Simulation summary

Compound, Symmetry, System, Method, Result
Ba₃MgO₄, P6₃/mmc, -, AM05, orientationally averaged effective hole mass (harmonic average) 0.563 m_0
Be₂CdZn₂Se₅, R3m, -, DFT (PBEsol), orientationally averaged effective hole mass (harmonic average) 0.422 m_0
ZrSe2Br2, C2/m, -, rVV10, orientationally averaged effective hole mass (harmonic average) 1.400 m_0; arithmetic mean of the Voigt and Reuss shear moduli 13.63 GPa; E_VRH 34.74 GPa; Poisson's ratio (Voigt–Reuss–Hill average) 0.274
wurtz-stannite AgCd₂GaS₄, -, -, DFT (PBEsol), orientationally averaged effective hole mass (harmonic average) 0.358 m_0
beryllium selenide, P3̄m1, on the lattice of BeS, r²SCAN+D3(BJ), orientationally averaged effective hole mass (harmonic average) 0.444 m_0
Cs₂ZnSi, Cmcm, -, DFT (PBEsol), "orientationally averaged effective hole mass (harmonic average) 0.462 m_0; arithmetic mean of the Voigt and Reuss shear moduli 4.34 GPa; E_VRH 11.86 GPa; Poisson's ratio (Voigt–Reuss–Hill average) 0.367; aggregate compressional wave velocity VP 2.234 km s⁻¹; speed of sound (shear waves, polycrystal) 1.023 km s⁻¹"
Ba₂SrBr₆, P6̄2m, -, r2SCAN meta-GGA, orientationally averaged effective hole mass (harmonic average) 1.080 m_0; arithmetic mean of the Voigt and Reuss shear moduli 14.57 GPa; E_VRH 38.04 GPa; C11 52.46 GPa; C12 27.28 GPa
Li₂TaNbFe₂Sn₂, P4̄m2, 1 + 1 superlattice, HLE16, orientationally averaged effective hole mass (harmonic average) 1.153 m_0